DFT results

Bi₄Ge₃O₁₂ in I4̄3d by r²SCANh → unit cell volume 1167 Å³, number of atoms in the cell 76